First-principles data

Calculations on Sr2MnTiO5 (space group Ima2, No. 46) with r2SCAN+U yield a hole effective mass along c of 2.9 m_0 and a m_h* along a of 15 m_0.